Q: What does AMSET without the carriers' screening of phonons (r2SCAN's bands fitted to HSE06's, with spin-orbit coupling) give for Mg3Cd5Sb8 [P1] (temperature: 900, bands: hse06, carriers: holes, doping: 19)?
A: The Seebeck coefficient with 10¹⁹ holes per cm³ at 900 K by AMSET is 350 μV/K, the peak power factor with holes at 900 K by AMSET is 19.2 μW/(cm K²), the peak power factor with holes at 900 K by AMSET along the best axis is 21.7 μW/(cm K²), the ratio of the best axis's peak power factor with holes at 900 K by AMSET to the worst axis's at that doping is 1.3 and the peak figure of merit with holes at 900 K for an assumed lattice is 0.96.